With r2SCAN+U, we obtain for Ti2MnSbO8 (space group Cmmm) (evaluated at temperature T = 600 K) a frequency below which heat is carried (50%) of 112 cm-1 and a frequency below which heat is carried (90%) of 319 cm-1.
Calculations on Ba2Pd(PO4)2 (space group C2/m) (at 600 K) with r²SCAN yield a frequency below which heat is carried (50%) of 47 cm-1 and a frequency below which heat is carried (90%) of 240 cm-1.
With r²SCAN, we obtain for GaAgGeO4 (space group I-4) (evaluated at temperature T = 600 K) a frequency below which heat is carried (50%) of 38 cm-1 and a frequency below which heat is carried (90%) of 167 cm-1.
Calculations on WZn2AgO6 (space group P1) (evaluated at temperature T = 300 K) with r²SCAN yield a frequency below which heat is carried (50%) of 48 cm-1 and a frequency below which heat is carried (90%) of 175 cm-1.
Calculations on NaLi2LaP2 (space group P-3m1) (at 600 K) with r²SCAN yield a frequency below which heat is carried (50%) of 57 cm-1 and a frequency below which heat is carried (90%) of 198 cm-1.
With r²SCAN, we obtain for ZnAl2GeN4 (space group I-42m) (at 300 K) a frequency below which heat is carried (50%) of 94 cm-1 and a frequency below which heat is carried (90%) of 282 cm-1.
Calculations on La2SrO4 (space group Fd-3m) (evaluated at temperature T = 600 K) with r²SCAN yield a frequency below which heat is carried (50%) of 41 cm-1 and a frequency below which heat is carried (90%) of 105 cm-1.
Calculations on ordered Ga0.75Al0.25P (space group P-43m) (evaluated at temperature T = 600 K) with r²SCAN yield a frequency below which heat is carried (50%) of 63 cm-1 and a frequency below which heat is carried (90%) of 118 cm-1.